According to DFT (r2SCAN), TiNb in P21/m has a 44 component of the elastic stiffness tensor in Voigt notation of 28.4 GPa, a 55 component of the elastic stiffness tensor in Voigt notation of 28.7 GPa, a 66 component of the elastic stiffness tensor in Voigt notation of 22.4 GPa, a 15 component of the elastic stiffness tensor in Voigt notation of 3.6 GPa, a 25 component of the elastic stiffness tensor in Voigt notation of -3.1 GPa and a 35 component of the elastic stiffness tensor in Voigt notation of 7.5 GPa.
According to r2SCAN+rVV10, Rb3HTe in Pm-3m has a 11 component of the elastic stiffness tensor in Voigt notation of 35.9 GPa, a 12 component of the elastic stiffness tensor in Voigt notation of 6.0 GPa and a 44 component of the elastic stiffness tensor in Voigt notation of 10.0 GPa.
At the r2SCAN+rVV10 level, Y6PtSb2 in P-62m shows a 11 component of the elastic stiffness tensor in Voigt notation of 117 GPa, a 12 component of the elastic stiffness tensor in Voigt notation of 49.0 GPa, a 13 component of the elastic stiffness tensor in Voigt notation of 49.4 GPa, a 33 component of the elastic stiffness tensor in Voigt notation of 105 GPa and a 44 component of the elastic stiffness tensor in Voigt notation of 49.7 GPa.
At the DFT (r2SCAN) level, magnesium fluorotitanate (MgTiF6) in R-3 shows a 15 component of the elastic stiffness tensor in Voigt notation of -2.2 GPa.
According to DFT (r2SCAN), G-La2Si2O7 in P21/c has a 44 component of the elastic stiffness tensor in Voigt notation of 49.4 GPa, a 55 component of the elastic stiffness tensor in Voigt notation of 47.8 GPa, a 66 component of the elastic stiffness tensor in Voigt notation of 26.6 GPa, a 15 component of the elastic stiffness tensor in Voigt notation of 8.7 GPa, a 25 component of the elastic stiffness tensor in Voigt notation of 2.8 GPa and a 35 component of the elastic stiffness tensor in Voigt notation of 9.0 GPa.
According to DFT (r2SCAN), Sc2InN in P63/mmc has a 11 component of the elastic stiffness tensor in Voigt notation of 219 GPa, a 12 component of the elastic stiffness tensor in Voigt notation of 62.4 GPa, a 13 component of the elastic stiffness tensor in Voigt notation of 49.0 GPa, a 33 component of the elastic stiffness tensor in Voigt notation of 218 GPa and a 44 component of the elastic stiffness tensor in Voigt notation of 67.5 GPa.
At the DFT (r2SCAN) level, WMnB2 in Amm2 shows a 11 component of the elastic stiffness tensor in Voigt notation of 538 GPa, a 12 component of the elastic stiffness tensor in Voigt notation of 134 GPa, a 13 component of the elastic stiffness tensor in Voigt notation of 159 GPa, a 22 component of the elastic stiffness tensor in Voigt notation of 490 GPa, a 23 component of the elastic stiffness tensor in Voigt notation of 173 GPa and a 33 component of the elastic stiffness tensor in Voigt notation of 533 GPa.
At the r2SCAN+U level, FeW3(PO4)6 in P1 shows a 45 component of the elastic stiffness tensor in Voigt notation of 0.8 GPa, a 46 component of the elastic stiffness tensor in Voigt notation of -1.2 GPa and a 56 component of the elastic stiffness tensor in Voigt notation of -5.0 GPa.
According to DFT (r2SCAN), CoNi4Zn5 in P4/mmm has a 11 component of the elastic stiffness tensor in Voigt notation of 252 GPa, a 12 component of the elastic stiffness tensor in Voigt notation of 89.3 GPa, a 13 component of the elastic stiffness tensor in Voigt notation of 150 GPa, a 33 component of the elastic stiffness tensor in Voigt notation of 191 GPa, a 44 component of the elastic stiffness tensor in Voigt notation of 122 GPa and a 66 component of the elastic stiffness tensor in Voigt notation of 73.0 GPa.
According to r2SCAN+rVV10, C12H16CuN2O8 in P-1 has a 24 component of the elastic stiffness tensor in Voigt notation of 1.2 GPa, a 25 component of the elastic stiffness tensor in Voigt notation of 4.3 GPa, a 26 component of the elastic stiffness tensor in Voigt notation of -3.1 GPa, a 34 component of the elastic stiffness tensor in Voigt notation of -2.2 GPa, a 35 component of the elastic stiffness tensor in Voigt notation of 36.7 GPa and a 36 component of the elastic stiffness tensor in Voigt notation of -4.5 GPa.
At the DFT (r2SCAN) level, Y3PdSi3 in C2/m shows a 44 component of the elastic stiffness tensor in Voigt notation of 75.9 GPa, a 55 component of the elastic stiffness tensor in Voigt notation of 62.7 GPa, a 66 component of the elastic stiffness tensor in Voigt notation of 73.2 GPa, a 15 component of the elastic stiffness tensor in Voigt notation of -2.7 GPa, a 25 component of the elastic stiffness tensor in Voigt notation of 4.1 GPa and a 35 component of the elastic stiffness tensor in Voigt notation of 6.8 GPa.
At the DFT (r2SCAN) level, CaCuGa2 in Cmcm shows a 11 component of the elastic stiffness tensor in Voigt notation of 133 GPa, a 12 component of the elastic stiffness tensor in Voigt notation of 54.4 GPa, a 13 component of the elastic stiffness tensor in Voigt notation of 63.1 GPa, a 22 component of the elastic stiffness tensor in Voigt notation of 74.3 GPa, a 23 component of the elastic stiffness tensor in Voigt notation of 5.6 GPa and a 33 component of the elastic stiffness tensor in Voigt notation of 120 GPa.
At the r2SCAN+rVV10 level, Ta2CTe2 in R-3m shows a 11 component of the elastic stiffness tensor in Voigt notation of 222 GPa, a 12 component of the elastic stiffness tensor in Voigt notation of 44.6 GPa, a 13 component of the elastic stiffness tensor in Voigt notation of 17.8 GPa, a 33 component of the elastic stiffness tensor in Voigt notation of 56.1 GPa, a 44 component of the elastic stiffness tensor in Voigt notation of 5.7 GPa and a 14 component of the elastic stiffness tensor in Voigt notation of -2.4 GPa.
According to r2SCAN+rVV10, Sr3Ca5Te8 in R-3m has a 11 component of the elastic stiffness tensor in Voigt notation of 71.6 GPa, a 12 component of the elastic stiffness tensor in Voigt notation of 20.1 GPa, a 13 component of the elastic stiffness tensor in Voigt notation of 27.1 GPa, a 33 component of the elastic stiffness tensor in Voigt notation of 65.0 GPa, a 44 component of the elastic stiffness tensor in Voigt notation of 33.0 GPa and a 14 component of the elastic stiffness tensor in Voigt notation of -10.0 GPa.
At the DFT (r2SCAN) level, YAl in Cmcm shows a 44 component of the elastic stiffness tensor in Voigt notation of 38.7 GPa, a 55 component of the elastic stiffness tensor in Voigt notation of 70.3 GPa and a 66 component of the elastic stiffness tensor in Voigt notation of 35.8 GPa.
According to r2SCAN+rVV10, C24H16Cd2N18 in P-1 has a 11 component of the elastic stiffness tensor in Voigt notation of 23.6 GPa, a 12 component of the elastic stiffness tensor in Voigt notation of 9.6 GPa, a 13 component of the elastic stiffness tensor in Voigt notation of 9.1 GPa, a 22 component of the elastic stiffness tensor in Voigt notation of 20.7 GPa, a 23 component of the elastic stiffness tensor in Voigt notation of 7.3 GPa and a 33 component of the elastic stiffness tensor in Voigt notation of 32.1 GPa.
According to r2SCAN+U, SrVO3 in P-1 has a 11 component of the elastic stiffness tensor in Voigt notation of 155 GPa, a 12 component of the elastic stiffness tensor in Voigt notation of 39.6 GPa, a 13 component of the elastic stiffness tensor in Voigt notation of 55.3 GPa, a 22 component of the elastic stiffness tensor in Voigt notation of 106 GPa, a 23 component of the elastic stiffness tensor in Voigt notation of 61.3 GPa and a 33 component of the elastic stiffness tensor in Voigt notation of 109 GPa.
At the DFT (r2SCAN) level, thallium pentaphosphide (TlP5) in Pmc21 shows a 11 component of the elastic stiffness tensor in Voigt notation of 137 GPa, a 12 component of the elastic stiffness tensor in Voigt notation of 5.7 GPa, a 13 component of the elastic stiffness tensor in Voigt notation of 4.9 GPa, a 22 component of the elastic stiffness tensor in Voigt notation of 25.7 GPa, a 23 component of the elastic stiffness tensor in Voigt notation of 9.5 GPa and a 33 component of the elastic stiffness tensor in Voigt notation of 48.2 GPa.
According to DFT (r2SCAN), Sc5AgIn6 in Immm has a 44 component of the elastic stiffness tensor in Voigt notation of 48.5 GPa, a 55 component of the elastic stiffness tensor in Voigt notation of 34.7 GPa and a 66 component of the elastic stiffness tensor in Voigt notation of 47.7 GPa.
According to r2SCAN+rVV10, AgSnTe2 in R-3m has a 11 component of the elastic stiffness tensor in Voigt notation of 96.3 GPa, a 12 component of the elastic stiffness tensor in Voigt notation of 38.3 GPa, a 13 component of the elastic stiffness tensor in Voigt notation of 45.5 GPa, a 33 component of the elastic stiffness tensor in Voigt notation of 85.2 GPa, a 44 component of the elastic stiffness tensor in Voigt notation of 33.6 GPa and a 14 component of the elastic stiffness tensor in Voigt notation of 9.9 GPa.
At the DFT (r2SCAN) level, RhPd2Pt9 in P4/mmm shows a 11 component of the elastic stiffness tensor in Voigt notation of 307 GPa, a 12 component of the elastic stiffness tensor in Voigt notation of 220 GPa, a 13 component of the elastic stiffness tensor in Voigt notation of 214 GPa, a 33 component of the elastic stiffness tensor in Voigt notation of 308 GPa, a 44 component of the elastic stiffness tensor in Voigt notation of 89.6 GPa and a 66 component of the elastic stiffness tensor in Voigt notation of 98.2 GPa.
At the r2SCAN+rVV10 and r2SCAN level, SrAu2SiSe4 in I222 shows a 44 component of the elastic stiffness tensor in Voigt notation of 6.6 GPa, a 55 component of the elastic stiffness tensor in Voigt notation of 15.8 GPa and a 66 component of the elastic stiffness tensor in Voigt notation of 8.5 GPa.
According to DFT (r2SCAN), AcNbO4 in I41/a has a 16 component of the elastic stiffness tensor in Voigt notation of -29.2 GPa.
According to DFT (r2SCAN), K2BaNb2O7 in I4/mmm has a 11 component of the elastic stiffness tensor in Voigt notation of 268 GPa, a 12 component of the elastic stiffness tensor in Voigt notation of 68.6 GPa, a 13 component of the elastic stiffness tensor in Voigt notation of 48.9 GPa, a 33 component of the elastic stiffness tensor in Voigt notation of 137 GPa, a 44 component of the elastic stiffness tensor in Voigt notation of 27.7 GPa and a 66 component of the elastic stiffness tensor in Voigt notation of 82.0 GPa.
At the DFT (r2SCAN) level, Y2AgSi in Amm2 shows a 44 component of the elastic stiffness tensor in Voigt notation of 37.2 GPa, a 55 component of the elastic stiffness tensor in Voigt notation of 56.2 GPa and a 66 component of the elastic stiffness tensor in Voigt notation of 62.8 GPa.
According to DFT (r2SCAN), Ti2NbPd in P4/mmm has a 11 component of the elastic stiffness tensor in Voigt notation of 205 GPa, a 12 component of the elastic stiffness tensor in Voigt notation of 150 GPa, a 13 component of the elastic stiffness tensor in Voigt notation of 112 GPa, a 33 component of the elastic stiffness tensor in Voigt notation of 221 GPa, a 44 component of the elastic stiffness tensor in Voigt notation of 65.2 GPa and a 66 component of the elastic stiffness tensor in Voigt notation of 65.6 GPa.
At the r2SCAN+rVV10 level, (N2H5)4(P4O12) in P-1 shows a 44 component of the elastic stiffness tensor in Voigt notation of 12.0 GPa, a 55 component of the elastic stiffness tensor in Voigt notation of 14.7 GPa, a 66 component of the elastic stiffness tensor in Voigt notation of 8.7 GPa, a 14 component of the elastic stiffness tensor in Voigt notation of 0.1 GPa, a 15 component of the elastic stiffness tensor in Voigt notation of -11.2 GPa and a 16 component of the elastic stiffness tensor in Voigt notation of -6.7 GPa.
According to DFT (r2SCAN), BaPdCuSi2 in I-4m2 has a 11 component of the elastic stiffness tensor in Voigt notation of 149 GPa, a 12 component of the elastic stiffness tensor in Voigt notation of 54.7 GPa, a 13 component of the elastic stiffness tensor in Voigt notation of 63.2 GPa, a 33 component of the elastic stiffness tensor in Voigt notation of 56.0 GPa, a 44 component of the elastic stiffness tensor in Voigt notation of 49.6 GPa and a 66 component of the elastic stiffness tensor in Voigt notation of 34.9 GPa.
At the DFT (r2SCAN) level, PdSnS in Pca21 shows a 11 component of the elastic stiffness tensor in Voigt notation of 192 GPa, a 12 component of the elastic stiffness tensor in Voigt notation of 63.5 GPa, a 13 component of the elastic stiffness tensor in Voigt notation of 60.2 GPa, a 22 component of the elastic stiffness tensor in Voigt notation of 196 GPa, a 23 component of the elastic stiffness tensor in Voigt notation of 55.6 GPa and a 33 component of the elastic stiffness tensor in Voigt notation of 195 GPa.
According to DFT (r2SCAN), Rh2WIn in P4/mmm has a 11 component of the elastic stiffness tensor in Voigt notation of 422 GPa, a 12 component of the elastic stiffness tensor in Voigt notation of 108 GPa, a 13 component of the elastic stiffness tensor in Voigt notation of 155 GPa, a 33 component of the elastic stiffness tensor in Voigt notation of 319 GPa, a 44 component of the elastic stiffness tensor in Voigt notation of 114 GPa and a 66 component of the elastic stiffness tensor in Voigt notation of 74.6 GPa.
According to DFT (r2SCAN), Sr2MnTe2F2 in P-4m2 has a 11 component of the elastic stiffness tensor in Voigt notation of 92.2 GPa, a 12 component of the elastic stiffness tensor in Voigt notation of 22.3 GPa, a 13 component of the elastic stiffness tensor in Voigt notation of 35.1 GPa, a 33 component of the elastic stiffness tensor in Voigt notation of 61.4 GPa, a 44 component of the elastic stiffness tensor in Voigt notation of 27.9 GPa and a 66 component of the elastic stiffness tensor in Voigt notation of 20.1 GPa.
At the DFT (r2SCAN) level, Ca4HoO(BO3)3 in Cm shows a 46 component of the elastic stiffness tensor in Voigt notation of 5.5 GPa.